First-principles data

HSE06 + spin-orbit coupling run on orthorhombic CaNb₂O₄ (No. 57), electrons as charge carriers finished: maximum S²σ/τ at 300 K = 15 ×10¹⁰ W/(m K² s), maximum S²σ/τ at 600 K = 31 ×10¹⁰ W/(m K² s), maximum S²σ/τ at 900 K = 45 ×10¹⁰ W/(m K² s)
HSE06 + spin-orbit coupling run on Cu6TaVS8 (P-4m2), holes finished: maximum S²σ/τ at 300 K = 16 ×10¹⁰ W/(m K² s), maximum S²σ/τ at 600 K = 40 ×10¹⁰ W/(m K² s), maximum S²σ/τ at 900 K = 53 ×10¹⁰ W/(m K² s)
r²SCAN + spin-orbit coupling run on monoclinic CaSc₂Te₄ (No. 10), electrons as charge carriers (remark: The undoped crystal's own electrons and holes change the coefficient by 10 μV/K or more up to 10¹⁸ per cm³ at 300 K, up to 10¹⁹ at 600 K and up to 10²⁰ at 900 K, and the second set's often at heavier doping and lower temperature too. Those values hang on the gap, and on giving electrons and holes the same relaxation time. r2SCAN usually makes a gap too narrow. HSE06 gives these bands a gap of 0.54 eV) finished: maximum S²σ/τ at 300 K for abs(S) ≥ 100 μV/K = 7.9 ×10¹⁰ W/(m K² s)
r²SCAN + spin-orbit coupling run on monoclinic Sb₂SeS₂ (No. 12), p-type conduction (remark: The undoped crystal's own electrons and holes change the coefficient by 10 μV/K or more up to 10¹⁸ per cm³ at 900 K, and the second set's often at heavier doping and lower temperature too. Those values hang on the gap, and on giving electrons and holes the same relaxation time. r2SCAN usually makes a gap too narrow. HSE06 gives these bands a gap of 1.36 eV) finished: maximum S²σ/τ at 300 K for abs(S) ≥ 100 μV/K = 8.5 ×10¹⁰ W/(m K² s)